{"formula": "Li4ScF7", "sg": "No. 216", "case": "(110) surface plane", "xc": "r2SCAN meta-GGA", "surface ionisation energy [eV]": 8.80}